Calculated properties

Within HSE06, Sr₂Pt₃LiSb₄ (P-4m2) is found to have a volume of the conventional unit cell of 233.9 Å³ and a number of atoms in the cell of 10.

TaInS₂ (P6₃/mmc) was studied in PBEsol, where its unit cell volume equals 162.0 Å³ and its number of atoms in the cell equals 8.

LiHfPtGa (F-43m) was studied in r²SCAN, where its conventional cell volume (16 atoms) equals 245.4 Å³ and its volume per atom equals 15.33 Å³.

Within optB88-vdW, Y₄Bi₃Sb (Pm-3m) is found to have a cell volume V (8 atoms) of 247.6 Å³.

Within PBEsol, NiPdGe (P4/nmm) is found to have a conventional cell volume (Z = 2) of 79.89 Å³.

Within LDA, BaTi₂As₂O (P4/mmm) is found to have a unit cell volume of 112.3 Å³ and a number of formula units Z of 1.

Within PET-OMat-S (machine-learned potential), TaNbN₂ (Cm) is found to have a unit cell volume of 317.0 Å³ and a number of formula units Z of 6.

Within r²SCAN, CsTb₇Ni₄Cu₁₂Si₁₄Sb₂ (P4mm) is found to have a volume of the unit cell (40 atoms) of 674.0 Å³.

Within PBE, Pb₂ZrHfO₆ (Pmm2) is found to have a unit cell volume (10 atoms) of 148.1 Å³.

BiNbO4 (I41/a) was studied in LDA, where its cell volume V (Z = 4) equals 309.4 Å³.

Within PET-OMat-S (machine-learned potential), Zr₃Pt₄Ge₄ (Immm) is found to have a volume of the conventional unit cell of 385.6 Å³ and a number of formula units Z of 2.

Within SevenNet-0 (machine-learned potential), Hf₄C₃N (Pm-3m) is found to have a unit cell volume of 98.69 Å³ and a number of formula units Z of 1.